Crystal	Symmetry	Functional	Result
V2CoPt6	Fmmm	r2SCAN	formation energy relative to the convex hull 4 meV/atom; cohesive energy of the solid 5.82 eV per atom; D(EF) 0.67 per eV per atom; γ_bare 14.13 mJ/(mol K²); calculated density 17.07 g/cm3; heat of formation with spin-orbit effects included -0.453 eV per atom
Th2Ge	I4/mcm	r2SCAN	formation energy relative to the convex hull 0.0 meV/atom; cohesive energy of the solid 5.89 eV per atom; D(EF) 0.60 per eV per atom; γ_bare 4.20 mJ/(mol K²); calculated density 10.62 g/cm3; heat of formation with spin-orbit effects included -0.644 eV per atom
Ba28Al11	Imm2	r2SCAN	formation energy relative to the convex hull 24 meV/atom; cohesive energy of the solid 2.60 eV per atom; D(EF) 0.58 per eV per atom; γ_bare 53.0 mJ/(mol K²); calculated density 3.90 g/cm3
ZrInGa2	P4/mmm	r2SCAN	formation energy relative to the convex hull 99 meV/atom; cohesive energy of the solid 3.82 eV per atom; D(EF) 0.40 per eV per atom; γ_bare 3.76 mJ/(mol K²); calculated density 7.59 g/cm3
ZrTe2S	P21/m	r2SCAN+rVV10	formation energy relative to the convex hull 55 meV/atom; cohesive energy of the solid 4.56 eV per atom; D(EF) 0.18 per eV per atom; γ_bare 1.68 mJ/(mol K²); calculated density 5.72 g/cm3; heat of formation with spin-orbit effects included -1.038 eV per atom
Sr2Pd6CuGe	C2/m	r2SCAN	formation energy relative to the convex hull 90 meV/atom; cohesive energy of the solid 4.09 eV per atom; D(EF) 0.34 per eV per atom; γ_bare 8.0 mJ/(mol K²); calculated density 7.78 g/cm3
MgCo2Ga2	P4/mbm	r2SCAN	formation energy relative to the convex hull 97 meV/atom; cohesive energy of the solid 3.47 eV per atom; D(EF) 0.31 per eV per atom; γ_bare 3.70 mJ/(mol K²); calculated density 6.90 g/cm3
LaPd9In2	P4/mmm	r2SCAN	formation energy relative to the convex hull 28 meV/atom; cohesive energy of the solid 4.38 eV per atom; D(EF) 0.54 per eV per atom; γ_bare 15.2 mJ/(mol K²); calculated density 10.88 g/cm3